Simulation summary

CrSr3Sb2O9 in #164 / r2SCAN+U (remark: has imaginary modes) / most negative vibrational frequency of the lattice -137 1/cm
Fe4Cu3LuO12 in #204 / r2SCAN+U (remark: has imaginary modes) / most negative vibrational frequency of the lattice -17 1/cm / highest phonon frequency ω_max 646 1/cm / highest Γ-point LO phonon wavenumber 615 1/cm
Rh3AlSr8O16 in #121 / DFT (r2SCAN) (remark: has imaginary modes) / most negative vibrational frequency of the lattice -39 1/cm